CoHPO3·H2O (Pca21)
functional: r2SCAN+U+rVV10
elastic stiffness constant C11: 145 GPa
elastic stiffness constant C12: 28.0 GPa
elastic stiffness constant C13: 47.2 GPa
elastic stiffness constant C22: 68.6 GPa
elastic stiffness constant C23: 20.6 GPa
elastic stiffness constant C33: 113 GPa